First-principles data

- ThH2Cl2 in No. 166: r2SCAN+SOC valence spin splitting 0.00 meV, valence spin splitting coefficient α 0.00 eV Å, conduction spin splitting 0.00 meV, conduction spin splitting coefficient α 0.00 eV Å
- Sn4O(PO4)2 in No. 14: r2SCAN energy above hull 2 meV/atom, cohesive energy 4.94 eV/atom, density 4.63 g/cm³, formation energy with spin-orbit coupling -1.905 eV/atom
- C4H12BKO12Sr in No. 1: r2SCAN and r2SCAN+rVV10 largest Pockels coefficient 1.25 pm/V, largest n3r 4.87 pm/V, largest n3r over the permittivity along the field 0.91 pm/V
- selenium(VI) oxide in No. 63, at 4 GPa: rev-vdW-DF2 mean electron mass 0.50 m_e
- InGaAl2N4 in C2/m, at 8 GPa: MACE-MPA-0 (machine-learned potential) volume 9.7 Å³/atom
- ZrWRe2N6 in Ama2: Boltzmann equation in r2SCAN (remark: without scattering by electrons) ratio of the best direction's lattice thermal conductivity to the worst's at 300 K by the Boltzmann equation in r2SCAN 4.08, lattice thermal conductivity in its worst direction at 300 K by the Boltzmann equation in r2SCAN 19.16 W/(m K), mean lattice thermal conductivity in r2SCAN at 300 K 57.0 W/(m K)
- SrAgAu2Al2 in No. 164: r2SCAN unscreened plasma energy of free electrons 5.33 eV, least unscreened plasma energy over polarisations 1.54 eV, lowest plasmon 7.83 eV, plasmonic quality −ε1/ε2 at 633 nm 0.32, sunlight absorbed by an opaque piece 32 %, daylight through a 10 nm film 31 %
- CsAlTiO4 in No. 33: HSE06 computed least direct gap 6.22 eV, computed band gap with spin-orbit coupling 6.22 eV
- LiIn3P2Te2 in No. 115: SevenNet-l3i5 (machine-learned potential) volume 30.0 Å³/atom
- monoclinic hafnium(IV) oxide, complex formed by La substituting for Hf and Lu substituting for Hf: HSE06 (remark: the host may rearrange around La_Hf–Lu_Hf(+1); the host may rearrange around La_Hf–Lu_Hf(0)) transition level above valence band (+1/0) 0.59 eV, transition level below conduction band (+1/0) 5.09 eV
- Na3Sr2EuBiSb2 in No. 38: r2SCAN+rVV10 field gradient Vzz (Sb) 0.88 ×10²¹ V/m², field gradient's asymmetry (Sb) 0.51, quadrupole coupling size (Sb) 11.6 MHz, highest NQR line (Sb) 3.33 MHz
- Sr2RhN2 in No. 139: r2SCAN density 5.36 g/cm³